Simulation summary

## monoclinic Mo2O9SbY in C2/c, no. 15, Zr substituting for Y (Zr(Y)), Wyckoff position 4e (0, 0.67, 0.25), at the chemical potential limit most favorable to the defect
r2SCAN with HSE06 band edges results
remark: further charges may be stable
ΔH_f (E_F = E_VBM + E_g/2): 0.17 eV

## triclinic C24H12Cl4N4O2S8 in P-1, no. 2
rVV10 results
lowest Γ-point phonon frequency excluding acoustic modes (imaginary reported as negative): 33.96 cm⁻¹